DFT results

Task: estimate the SevenNet-l3i5+D3(BJ) (machine-learned potential) result for Bi₃SbSe₂Te₄ [R3m].
Answer: frequency of the lowest Γ-point optical mode (negative values denote imaginary frequencies) 22.34 cm^-1

Task: estimate the r2SCAN+U result for Ga₂MnSbO₈ [Cmmm].
Answer: bulk modulus 209 GPa

Task: estimate the HSE06 result for Cu₄Si₂SeSTe₄ [Cm].
Answer: N(E) within ~0.4 eV of E_F 0.148 states/eV per atom

Q: What does r²SCAN give for cubic thorium pyrophosphate?
A: The density-of-states mass of conduction electrons is 27 mₑ, the effective DOS N_c (T = 300 K) is 3.4e+21 cm⁻³, the splitting between the lowest and second-lowest conduction bands is 0.00 eV, the hole mass is 13 mₑ, the hole DOS effective mass is 20 mₑ and the valence band effective density of states N_v at 300 K is 2.3e+21 cm⁻³.